With r2SCAN with HSE06 band edges, we obtain for a vacancy on the Te sublattice (V_Te) in monoclinic MgO₆Sr₂Te (C2/m) a zero-phonon line (ZPL) for hole capture at q = +1 of 2.30 eV, a relaxation energy for hole capture in charge state +1 of 1.93 eV, an average phonon energy for hole capture in charge state +1 of 32 meV, a lower bound on the Huang–Rhys factor S for hole capture in charge state +1 of 59.9 and a classical activation energy for non-radiative capture of a hole by the defect with charge +1 of 0.02 eV.
With r2SCAN with HSE06 band edges, we obtain for a vacancy on the Zn sublattice (V_Zn) in orthorhombic Hg₂S₃Zn (Cmc2₁) (remark: further charges may be stable) a zero-phonon line (ZPL) for hole capture at q = +1 of 0.81 eV and a relaxation energy for hole capture in charge state +1 of 1.09 eV.